Calculated properties

| compound | symmetry | theory | result |
|---|---|---|---|
| Ga₆InMg | Pmm2 | DFT (r2SCAN) | unit cell volume 158.1 Å³; number of atoms in the cell 8 |
| BaCaCu8P4 | C2/m | PET-OMat-S (machine-learned potential) | unit cell volume (28 atoms) 463.6 Å³ |
| AuTiZr₂ | P4₂/mmc | DFT (r2SCAN) | unit cell volume (Z = 2) 155.9 Å³ |
| TlYSe2 | P-3m1 | HSE06+D3 | unit cell volume 111.8 Å³; number of formula units Z 1; volume per atom 27.94 Å³ |
| In3Al2P3Sb2 | R3m | DFT (r2SCAN) | unit cell volume (hexagonal axes, 30 atoms) 813.2 Å³; volume per atom 27.11 Å³ |
| ClO₂PbY | I4mm | DFT (PBEsol) | unit cell volume (10 atoms) 186.2 Å³ |
| Fe₂NiO₆Rb₄ | C2/m | PBE+U | unit cell volume (26 atoms) 502.8 Å³ |
| Ag₂RbSbSe₄ | I-42m | r²SCAN+rVV10 | unit cell volume 458.2 Å³; number of atoms in the cell 16 |
| MnNi4 | C2/m | MACE-MPA-0 (machine-learned potential) | unit cell volume (10 atoms) 111.0 Å³; volume per atom 11.10 Å³ |
| ordered Mg₀.₅Cd₁.₅Pd₃Si | R3m | DFT (r2SCAN) | unit cell volume (hexagonal axes, 36 atoms) 587.3 Å³ |
| Al₃CoIr₂ | P4/mmm | DFT (r2SCAN) | unit cell volume (Z = 1) 76.62 Å³ |
| As₃B₄In₂N₃ | P3m1 | DFT (PBEsol) | unit cell volume 144.8 Å³; number of atoms in the cell 12 |
| GeN₂Sr | P2₁2₁2₁ | DFT (PBEsol) | unit cell volume (Z = 4) 226.1 Å³ |
| Bi₅Sn₃Tb | P4/nmm | r²SCAN+rVV10 | unit cell volume 574.7 Å³; number of atoms in the cell 18; volume per atom 31.93 Å³ |
| HfSi2 | I4/mmm | DFT (PBE) | unit cell volume (6 atoms) 96.89 Å³ |
| Nb2V3Ga | R-3m | DFT (r2SCAN) | unit cell volume (hexagonal axes) 270.9 Å³; number of formula units Z 3; volume per atom 15.05 Å³ |
| half-Heusler GeInLi | F-43m | r²SCAN+rVV10 | unit cell volume 249.1 Å³; number of formula units Z 4 |
| GeSbSe4 | C2/m | r²SCAN+rVV10 | unit cell volume 679.9 Å³; number of atoms in the cell 24; volume per atom 28.33 Å³ |
| AsRhTi | Pnma | r²SCAN+rVV10 | unit cell volume (Z = 4) 177.6 Å³ |
| Ca₂Cu₃Zn | Fmmm | DFT (r2SCAN) | unit cell volume (Z = 8) 961.0 Å³ |
| PtAl3 | Pmmn | PET-OMAD-S (machine-learned potential) | unit cell volume (Z = 2) 124.2 Å³ |
| FeRu₂Ta | Fm-3m | DFT (PBE) | unit cell volume (16 atoms) 235.5 Å³; volume per atom 14.72 Å³ |
| In4N2PSb | Amm2 | PET-MAD-S 1.6 (machine-learned potential) | unit cell volume (Z = 2) 351.8 Å³; volume per atom 21.98 Å³ |
| Bi₂O₅Zr | P2 | r²SCAN+rVV10 | unit cell volume (64 atoms) 972.2 Å³; volume per atom 15.19 Å³ |